1. Ba5In4S7Te4 (Imm2): DFT (PBEsol) unit cell volume (Z = 2) 1230 Å³, volume per atom 30.75 Å³
2. gold: DFT (PBEsol) unit cell volume (4 atoms) 69.14 Å³
3. Al6C3N2 (R-3m): DFT (r2SCAN) unit cell volume (hexagonal axes) 357.1 Å³, number of formula units Z 3
4. Ti3VO8 (Immm): DFT (PBEsol) unit cell volume (Z = 2) 244.5 Å³
5. UOs2 (P63/mmc): DFT (r2SCAN) unit cell volume (12 atoms) 212.3 Å³
6. Pd3CoSe2Te2 (P3m1): PET-OMat-S (machine-learned potential) unit cell volume (Z = 1) 155.3 Å³, volume per atom 19.42 Å³
7. Ni3Al2Sb2 (Cm): PET-OMat-S (machine-learned potential) unit cell volume (Z = 2) 225.7 Å³, volume per atom 16.12 Å³
8. Nb3V3SnGe (Pmm2): DFT (PBE) unit cell volume 130.6 Å³, number of formula units Z 1, volume per atom 16.33 Å³
9. InAlN2O8 (C2): DFT (PBE) unit cell volume 280.2 Å³, number of formula units Z 2
10. HfV3O8 (C2/m): DFT (PBE) unit cell volume 256.2 Å³, number of formula units Z 2
11. Pt4SeS3 (P-4m2): hybrid DFT (HSE06) unit cell volume 154.7 Å³, number of formula units Z 1, volume per atom 19.34 Å³
12. Ga4P2AsSb (P3m1): DFT (r2SCAN) unit cell volume (8 atoms) 183.3 Å³, volume per atom 22.91 Å³
13. Pd2Cu10AgAu11 (P4/mmm): DFT (r2SCAN) unit cell volume 709.9 Å³, number of formula units Z 2, volume per atom 14.79 Å³
14. Cr4SeS7 (Cm): r²SCAN+rVV10 unit cell volume 401.9 Å³, number of formula units Z 2, volume per atom 16.75 Å³
15. Hf2VCN2 (P3m1): PET-OMAD-S (machine-learned potential) unit cell volume 63.85 Å³, number of formula units Z 1
16. HfZrTiN3 (P3m1): DFT (PBE) unit cell volume (Z = 1) 67.08 Å³
17. orthorhombic silicon(IV) sulfide: HSE06+D3 unit cell volume 313.4 Å³, number of formula units Z 4
18. elpasolite dicesium sodium yttrium hexachloride: hybrid DFT (HSE06) unit cell volume 1271 Å³, number of formula units Z 4
19. Y3Ag2Si4 (C2/m): PET-OMat-S (machine-learned potential) unit cell volume 364.2 Å³, number of atoms in the cell 18
20. Ti4InSiC2 (P-6m2): DFT (LDA) unit cell volume (8 atoms) 106.7 Å³
21. Ta3Se (Pm-3n): DFT (r2SCAN) unit cell volume (Z = 2) 137.7 Å³
22. MnCr2SiSe6 (R3): DFT (r2SCAN) unit cell volume (hexagonal axes, Z = 3) 616.2 Å³
23. ZnAl2SiAs4 (I-42m): rVV10 unit cell volume 370.8 Å³, number of atoms in the cell 16
24. PbBi (P4/mmm): rSCAN unit cell volume (2 atoms) 63.55 Å³
25. In2AlN3 (Cmc21): PBEsol+D3 unit cell volume 327.0 Å³, number of formula units Z 4, volume per atom 13.63 Å³
26. FeBiO4 (Cmmm): hybrid DFT (HSE06) unit cell volume (Z = 2) 143.4 Å³
27. Mo2O5 (I-4): r²SCAN+U unit cell volume 945.7 Å³, number of atoms in the cell 70
28. ZrSn3S8 (R-3m): PET-OMAD-S+D3(BJ) (machine-learned potential) unit cell volume (hexagonal axes) 781.2 Å³, number of atoms in the cell 36
29. ZrTe4 (P4/mcc): DFT (PBEsol) unit cell volume (Z = 2) 300.2 Å³
30. Ca2Ni3P (R-3m): PET-OMat-S (machine-learned potential) unit cell volume (hexagonal axes) 274.0 Å³, number of formula units Z 3
31. VSb(SeO3)4 (P21/c): DFT (r2SCAN) unit cell volume (36 atoms) 528.1 Å³
32. Ag7Fe2O2Cl9 (Immm): r²SCAN+U+rVV10 unit cell volume 778.0 Å³, number of formula units Z 2